Calculated properties

With PBE+U, we obtain for Tl₂NiV₃O₈ in R3̄m a formation energy of -1.84 eV per atom.